trigonal Al4 As1 P3 (P3m1); hybrid DFT (HSE06); cell volume V 168.8 Å³; number of formula units Z 1
rhombohedral Cr3 Cu2 S8 V1 (R-3m); DFT (r2SCAN); conventional cell volume (hexagonal axes, 42 atoms) 716.2 Å³
trigonal Bi1 Ga1 O4 (P3_121); MACE-MPA-0 (machine-learned potential); cell volume V 296.7 Å³; number of atoms in the cell 18
tetragonal Al1 As4 Ga1 Mg1 Sn1 (I-4); B1WC; unit cell volume (Z = 2) 393.9 Å³